Simulation summary

RbHg2AuCl8 in P-1 / r2SCAN+rVV10 / calculated minimum vertical band gap in the presence of SOC: 1.76 eV
trigonal SrSnTeO6 in P-31c / DFT (r2SCAN) / calculated minimum vertical band gap in the presence of SOC: 3.61 eV
orthorhombic cesium thallium copper selenide (CsTlCu2Se2) in Cmcm / r2SCAN+rVV10 / calculated minimum vertical band gap in the presence of SOC: 1.14 eV
trigonal TlTa(AsO4)2 in P-3m1 / DFT (r2SCAN) / calculated minimum vertical band gap in the presence of SOC: 3.96 eV
K2NiF4-type Sr2HfO4 / DFT (r2SCAN) / calculated minimum vertical band gap in the presence of SOC: 4.32 eV
LiPb2YSe4 in P2/m / r2SCAN+rVV10 / calculated minimum vertical band gap in the presence of SOC: 0.94 eV
orthorhombic K2PdICl3 in Amm2 / r2SCAN+rVV10 / calculated minimum vertical band gap in the presence of SOC: 0.86 eV
monoclinic SbTeI in C2/m / r2SCAN+rVV10 / calculated minimum vertical band gap in the presence of SOC: 1.11 eV